Computed values

* Li2CuW2O8(1 0 1) (P-1): r2SCAN+U adsorption energy of H on an anion -0.49 eV